When Ba17SrCa9O27 [P3m1] is calculated with PBE0, the unit cell volume (54 atoms) is 994.1 Å³.
We ran r2SCAN+rVV10 on hexagonal PtRb2 [#194] and found that its unit-cell volume (6 atoms) is 193.5 Å³ and its volume per atom is 32.25 Å³.
When zinc-blende BP [#216] is calculated with PET-OMat-S (machine-learned potential), the unit cell volume is 93.94 Å³ and the number of formula units Z is 4.
We ran r2SCAN on β-CdP2 and found that its volume of the unit cell is 560.9 Å³, its number of atoms in the cell is 24 and its volume per atom is 23.37 Å³.
We ran SevenNet-l3i5 (machine-learned potential) on tetragonal Pb2TiBaO6 [#99] and found that its unit cell volume is 155.0 Å³ and its number of atoms in the cell is 10.
When tetragonal Pt2RhSc [#123] is calculated with r2SCAN, the cell volume V is 61.58 Å³ and the number of formula units Z is 1.
We ran PET-MAD-S 1.6 (machine-learned potential) on orthorhombic NbHf3O8 [#65] and found that its unit cell volume is 255.2 Å³ and its number of formula units Z is 2.
When tetragonal Zn2PdZr3 [#123] is calculated with PET-OMat-S (machine-learned potential), the cell volume V (Z = 1) is 112.0 Å³.
When hexagonal InCu2Ag [#187] is calculated with PBEsol, the unit cell volume is 69.25 Å³ and the number of formula units Z is 1.
When tetragonal In2NaKSi2 [#99] is calculated with PBEsol, the unit-cell volume is 156.8 Å³ and the number of formula units Z is 1.
When trigonal Co9MoV2 [#164] is calculated with PBEsol, the cell volume V is 127.8 Å³ and the number of atoms in the cell is 12.
When orthorhombic GaAsSe3 [#36] is calculated with rev-vdW-DF2, the cell volume V is 495.8 Å³ and the number of atoms in the cell is 20.